DFT-HSE06 run on monoclinic HfO2 (P21/c), S on O's site next to Sr on Hf's site finished: metastable transition level above valence band (0/-1) = 2.97 eV, metastable transition level below conduction band (0/-1) = 2.71 eV, metastable transition level above valence band (-1/-2) = 2.25 eV, metastable transition level below conduction band (-1/-2) = 3.44 eV